{"formula": "GaGe2P", "sg": "I-42d, #122", "xc": "r²SCAN", "crystal density [g/cm³]": 4.70, "energy relative to the most stable decomposition products [meV atom⁻¹]": 186, "cohesion energy [eV/atom]": 3.57}
{"formula": "IrMoO6", "sg": "P21/c, #14", "xc": "r²SCAN", "crystal density [g/cm³]": 6.27, "energy relative to the most stable decomposition products [meV atom⁻¹]": 123, "cohesion energy [eV/atom]": 5.00, "DOS(EF) [per eV per atom]": 0.15}
{"formula": "copper(II) oxide", "sg": "I41/acd, #142", "xc": "r²SCAN+U", "crystal density [g/cm³]": 6.79, "energy relative to the most stable decomposition products [meV atom⁻¹]": 56, "experiment": "CuO (tenorite, C2/c): density = 6.4 g/cm³"}
{"formula": "LaBi3O6", "sg": "P-1, #2", "xc": "r²SCAN+rVV10", "crystal density [g/cm³]": 8.00, "energy relative to the most stable decomposition products [meV atom⁻¹]": 30, "cohesion energy [eV/atom]": 4.85}
{"formula": "Ba2Zn7(AsO4)6", "sg": "P-3, #147", "xc": "r²SCAN", "crystal density [g/cm³]": 4.56, "energy relative to the most stable decomposition products [meV atom⁻¹]": 70, "cohesion energy [eV/atom]": 4.26}
{"formula": "amorphous Si0.51Al0.49O1.755", "xc": "r²SCAN+rVV10", "remark": "a learned potential made the glass", "mass per unit volume [g/cm³]": 2.603, "E-modulus [GPa]": 86.487, "mean cationic coordination number ⟨CN⟩": 4.186, "bond length averaged over all bonds [Å]": 1.714, "formation energy relative to the pure elements [eV/atom]": -3.038}
{"formula": "Mg3V4(PO4)6", "sg": "P-1, #2", "xc": "r²SCAN+U", "crystal density [g/cm³]": 3.45, "energy relative to the most stable decomposition products [meV atom⁻¹]": -5}
{"formula": "Sr2MgIr2", "sg": "C2/c, #15", "xc": "r²SCAN", "crystal density [g/cm³]": 7.98}
{"formula": "amorphous ZrSrOxNy (Zr:Sr = 53:47, O:N = 83:17)", "xc": "r²SCAN+rVV10", "remark": "a learned potential made the glass", "mass per unit volume [g/cm³]": 4.792, "E-modulus [GPa]": 78.929, "mean cationic coordination number ⟨CN⟩": 5.779, "bond length averaged over all bonds [Å]": 2.335, "formation energy relative to the pure elements [eV/atom]": -3.080}
{"formula": "ZrNi2Al5", "sg": "I4/mmm", "xc": "r²SCAN", "crystal density [g/cm³]": 4.93, "energy relative to the most stable decomposition products [meV atom⁻¹]": 3, "cohesion energy [eV/atom]": 4.74, "DOS(EF) [per eV per atom]": 0.29}
{"formula": "BeSiAsP", "sg": "I212121, #24", "xc": "r²SCAN", "crystal density [g/cm³]": 3.34, "energy relative to the most stable decomposition products [meV atom⁻¹]": 8, "cohesion energy [eV/atom]": 4.05}
{"formula": "Ba3MnPuS6", "sg": "R-3c, #167", "xc": "r²SCAN+rVV10", "crystal density [g/cm³]": 5.29}
{"formula": "TiSiC2", "sg": "R3m, #160", "case": "R3m atomic arrangement with 12% mixed pairs", "xc": "r²SCAN", "crystal density [g/cm³]": 3.547, "mean nearest-neighbour distance [Å]": 1.941, "a-axis lattice constant [Å]": 3.183, "c-axis lattice parameter [Å]": 64.02}
{"formula": "Mn2Ni", "sg": "Pnma, #62", "xc": "r²SCAN", "crystal density [g/cm³]": 7.21, "energy relative to the most stable decomposition products [meV atom⁻¹]": 42, "cohesion energy [eV/atom]": 3.86, "DOS(EF) [per eV per atom]": 0.38}
{"formula": "amorphous Sb42As19Se39", "xc": "r²SCAN+rVV10", "remark": "a learned potential made the glass", "volumetric mass density [g/cm³]": 5.37}
{"formula": "V2NiSi", "sg": "P4/mmm, #123", "xc": "r²SCAN", "remark": "elastically unstable", "crystal density [g/cm³]": 6.43}
{"formula": "TaSn", "sg": "P213, #198", "xc": "r²SCAN", "crystal density [g/cm³]": 12.51, "cohesion energy [eV/atom]": 5.56, "DOS(EF) [per eV per atom]": 0.342}
{"formula": "amorphous Al56Si32Y7Sc5 oxide", "xc": "a learned potential", "density (d) [g/cm³]": 2.884, "total atomic number density [atoms/nm³]": 78.148, "mean cationic coordination number": 4.459}
{"formula": "cobalt(III) bromide", "sg": "C2/m, #12", "xc": "r²SCAN+rVV10", "crystal density [g/cm³]": 5.143, "mean nearest-neighbour distance [Å]": 2.389, "a-axis lattice constant [Å]": 6.099, "cell length b [Å]": 10.56, "c-axis lattice parameter [Å]": 6.285, "interaxial angle β in the conventional cell [deg]": 107.6}
{"formula": "Be3Ga8GeSi2B2As16", "sg": "P-4, #81", "xc": "r²SCAN", "crystal density [g/cm³]": 4.99, "cohesion energy [eV/atom]": 3.60}
{"formula": "amorphous In48Sn45Ga7 oxide", "xc": "r²SCAN+rVV10", "remark": "a learned potential made the glass", "volumetric mass density [g/cm³]": 6.66}
{"formula": "amorphous Ga61Sn29Hf10 oxide", "xc": "r²SCAN+rVV10", "remark": "a learned potential made the glass", "mass per unit volume [g/cm³]": 6.208, "E-modulus [GPa]": 134.530, "mean cationic coordination number ⟨CN⟩": 5.245, "bond length averaged over all bonds [Å]": 1.983, "formation energy relative to the pure elements [eV/atom]": -2.103}
{"formula": "Nb2CoP", "sg": "P21/m, #11", "xc": "r²SCAN", "crystal density [g/cm³]": 7.93, "energy relative to the most stable decomposition products [meV atom⁻¹]": 13, "cohesion energy [eV/atom]": 5.94, "DOS(EF) [per eV per atom]": 0.53}
{"formula": "Cu61Ni18Ta13Zr8 glass", "xc": "r²SCAN", "remark": "a learned potential made the glass", "mass per unit volume [g/cm³]": 10.103, "mean coordination number (MCN)": 12.156, "bond length averaged over all bonds [Å]": 2.641, "formation energy relative to the pure elements [eV/atom]": 0.009}
{"formula": "amorphous B5Fe57P18Si20", "xc": "r²SCAN", "remark": "a learned potential made the glass", "volumetric mass density [g/cm³]": 6.23}
{"formula": "lithium indium selenide", "sg": "P-4m2, #115", "xc": "r²SCAN", "crystal density [g/cm³]": 4.454, "mean nearest-neighbour distance [Å]": 2.551, "a-axis lattice constant [Å]": 4.151, "c-axis lattice parameter [Å]": 6.052, "mean distance between the indium site and the 4 closest atoms [Å]": 2.604, "experiment": "LiInSe2 (orthorhombic, Pna21): density = 4.47 g/cm³"}
{"formula": "La5IrGe2N", "sg": "Cmc21", "xc": "r²SCAN", "crystal density [g/cm³]": 7.48}
{"formula": "MgHgSe2", "sg": "I-42d, #122", "xc": "r²SCAN+rVV10", "crystal density [g/cm³]": 5.80, "energy relative to the most stable decomposition products [meV atom⁻¹]": 36, "cohesion energy [eV/atom]": 2.82}
{"formula": "amorphous In53Ga28Sn12Hf7 oxide", "xc": "r²SCAN+rVV10", "remark": "a learned potential made the glass", "mass per unit volume [g/cm³]": 6.659, "E-modulus [GPa]": 117.406, "mean cationic coordination number ⟨CN⟩": 5.426, "bond length averaged over all bonds [Å]": 2.081, "formation energy relative to the pure elements [eV/atom]": -1.999}
{"formula": "Ti5Mo6Cu", "sg": "Immm, #71", "xc": "r²SCAN", "crystal density [g/cm³]": 7.938, "mean nearest-neighbour distance [Å]": 2.686, "a-axis lattice constant [Å]": 4.396, "cell length b [Å]": 6.234, "c-axis lattice parameter [Å]": 13.41, "average Mo-site bond length (first coordination sphere) [Å]": 2.884}
{"formula": "Fe13Zn3", "sg": "Amm2, #38", "xc": "r²SCAN", "crystal density [g/cm³]": 7.93, "energy relative to the most stable decomposition products [meV atom⁻¹]": 26, "cohesion energy [eV/atom]": 4.05, "DOS(EF) [per eV per atom]": 0.61}
{"formula": "Na3Sr3Zn", "sg": "Imm2, #44", "xc": "r²SCAN", "crystal density [g/cm³]": 2.31, "energy relative to the most stable decomposition products [meV atom⁻¹]": 99, "DOS(EF) [per eV per atom]": 0.76}